DFT results

[PET-OMAD-S (machine-learned potential)] AlScZnSe3Te (P1, no. 1): lowest zone-centre optic mode frequency (negative when imaginary) = 55.58 cm^-1
[r2SCAN+rVV10] MnSe2 (P63/mmc), on the lattice of VSe2: lowest zone-centre optic mode frequency (negative when imaginary) = 19.06 cm^-1
[PBEsol] Hf4NiSi (P4/mcc): lowest zone-centre optic mode frequency (negative when imaginary) = 84.73 cm^-1
[vdW-DF3-opt1] ZnPtF4 (I-4, no. 82): lowest zone-centre optic mode frequency (negative when imaginary) = 57.35 cm^-1
[PBEsol] beta-TeO3, at p = 8 GPa: lowest zone-centre optic mode frequency (negative when imaginary) = 201.2 cm^-1, orientation-averaged phonon thermal conductivity at 300 K = 61.51 W/m·K, 300 K lattice thermal conductivity (LTC) transverse to the c axis = 52.41 W/m·K, lattice thermal conductivity parallel to c (300 K) = 79.73 W/m·K, orientation-averaged phonon thermal conductivity at 300 K for isotopically pure material = 63.91 W/m·K
[EAM (force field)] CoCuAl5 (Cm): lowest zone-centre optic mode frequency (negative when imaginary) = 105.1 cm^-1
[r2SCAN] SiC (Imm2, no. 44), at p = 4 GPa: lowest zone-centre optic mode frequency (negative when imaginary) = 323.6 cm^-1, orientation-averaged phonon thermal conductivity at 300 K = 298.1 W/m·K, orientation-averaged phonon thermal conductivity at 300 K for isotopically pure material = 325.0 W/m·K; vs expt.: SiC (6H, P63mc) at ambient pressure: thermal conductivity = 4.9 W/(cm K) (300 K)
[PET-OMAD-S (machine-learned potential)] WBaAs3 (C2/m, no. 12): lowest zone-centre optic mode frequency (negative when imaginary) = 56.92 cm^-1